Computed values

Ag2MgSiTe4 in I-42m, phosphorus on the silicon site, defect formation energy minimized over growth conditions | r2SCAN+rVV10 with HSE06 band edges | formation energy with Fermi level at valence band top (charge +1): 1.08 eV | formation energy with Fermi level at valence band top (charge 0): 1.58 eV | formation energy with Fermi level at valence band top (charge -1): 2.52 eV
ordered Ga0.875Al0.125Sb in F-43m, aluminum-on-gallium antisite, at (0.0, 0.25, 0.25), Wyckoff 24g, synthesis conditions most conducive to this defect | r2SCAN+rVV10 with HSE06 band edges | formation energy with Fermi level at valence band top (charge 0): 0.04 eV
chalcopyrite CdGeP2, germanium vacancy defect, defect formation energy minimized over growth conditions | r2SCAN with HSE06 band edges (remark: further charges may be stable) | formation energy with Fermi level at valence band top (charge -3): 6.53 eV | formation energy with Fermi level at valence band top (charge -4): 8.14 eV
AgCu2PS4 in Pmn21, Nd on Ag's site, in the growth that favours it most | r2SCAN with HSE06 band edges (remark: further charges may be stable) | formation energy with Fermi level at valence band top (charge +2): 0.71 eV | formation energy with Fermi level at valence band top (charge +1): 1.88 eV | formation energy with Fermi level at valence band top (charge 0): 3.04 eV
Rb2Hg2SnTe4 in C2/m, tin-on-mercury antisite, defect formation energy minimized over growth conditions | r2SCAN+rVV10 with HSE06 band edges (remark: further charges may be stable) | formation energy with Fermi level at valence band top (charge +2): 0.00 eV | formation energy with Fermi level at valence band top (charge +1): 0.19 eV | formation energy with Fermi level at valence band top (charge 0): 0.36 eV
Mg3V2O8 in R-3m, chlorine on the oxygen site, 18h site at (0.15, 0.85, 0.58), under the most favorable growth conditions for the defect | r2SCAN with HSE06 band edges | formation energy with Fermi level at valence band top (charge +1): -1.20 eV | formation energy with Fermi level at valence band top (charge 0): 1.67 eV | formation energy with Fermi level at valence band top (charge -1): 6.73 eV
ordered Hg0.25Cd0.75Te in P-43m, indium on the cadmium site, defect formation energy minimized over growth conditions | r2SCAN+rVV10 with HSE06 band edges | formation energy with Fermi level at valence band top (charge +1): -0.58 eV | formation energy with Fermi level at valence band top (charge 0): 0.54 eV
ordered Mg0.8Hg0.2S in R3m, magnesium-on-mercury antisite, defect formation energy minimized over growth conditions | r2SCAN with HSE06 band edges (remark: Its formation energy is below zero at every Fermi level, so either the crystal takes up this defect in bulk, or a competing phase that would limit it isn't listed) | formation energy with Fermi level at valence band top (charge +2): 0.60 eV | formation energy with Fermi level at valence band top (charge +1): 0.39 eV | formation energy with Fermi level at valence band top (charge 0): -0.15 eV | formation energy with Fermi level at valence band top (charge -1): 2.73 eV
orthorhombic Cu2ZnGeS4, zinc vacancy defect, defect formation energy minimized over growth conditions | r2SCAN with HSE06 band edges (remark: further charges may be stable) | formation energy with Fermi level at valence band top (charge -2): 2.51 eV
Ca5Ga6O14 in Cmc21, lanthanum on the calcium site, Wyckoff position 4a at (0, 0.03, 0), chemical potentials most favourable to the defect | r2SCAN with HSE06 band edges | formation energy with Fermi level at valence band top (charge +1): -3.82 eV | formation energy with Fermi level at valence band top (charge -1): 5.45 eV
o-SiP2 in Pbam, nitrogen on the phosphorus site, 4h site at (0.04, 0.88, 0.5), under the most favorable growth conditions for the defect | r2SCAN+rVV10 with HSE06 band edges | formation energy with Fermi level at valence band top (charge 0): 1.14 eV
CaFe2O4-type SrIn2O4, chlorine on the oxygen site, growth environment most conducive to this defect, lattice site 4c (0.48, 0.25, 0.28) | r2SCAN with HSE06 band edges (remark: further charges may be stable) | formation energy with Fermi level at valence band top (charge 0): 2.81 eV
PtI3 in C2/c, hydrogen interstitial defect, defect formation energy minimized over growth conditions | r2SCAN+rVV10 with HSE06 band edges | formation energy with Fermi level at valence band top (charge +1): 0.34 eV | formation energy with Fermi level at valence band top (charge 0): 1.32 eV | formation energy with Fermi level at valence band top (charge -1): 2.80 eV
Zn3SeS2 in Cc, selenium-on-sulfur antisite, Wyckoff position 4a at (0.39, 0.25, 0.63), chemical potentials most favourable to the defect | r2SCAN with HSE06 band edges | formation energy with Fermi level at valence band top (charge 0): -0.01 eV
Ag2MgSnS4 in I-4, Li on Mg's site, in the growth that favours it most | r2SCAN with HSE06 band edges | formation energy with Fermi level at valence band top (charge 0): 1.10 eV | formation energy with Fermi level at valence band top (charge -1): 1.21 eV
half-Heusler ScPtSb in F-43m, As on Sb's site, in the growth that favours it most | r2SCAN with HSE06 band edges | formation energy with Fermi level at valence band top (charge 0): 0.16 eV